First-principles data

formula & symmetry & theory & energy of formation [eV/atom] \\
\hline
K$_3$AgO$_2$ & No. 72 & DFT-HSE06 & -0.88 \\
Ag$_4$RuO$_5$ & No. 127 & DFT-HSE06 & -0.27 \\
ZrTi$_2$S$_2$Se$_4$ & No. 12 & r2SCAN+rVV10 & -1.48 \\
double perovskite Sr$_2$AlNbO$_6$ & - & vdW-DF2 & -3.41 \\
Cs$_2$Ba$_3$I$_8$ & No. 12 & r2SCAN+rVV10 & -1.92 \\
YIn & No. 62 & DFT-r2SCAN & -0.58 \\
Fe$_2$IrZn & No. 123 & DFT-r2SCAN & -0.14 \\
Ti2MnFe3 & P63/mmc & DFT-r2SCAN & -0.18 \\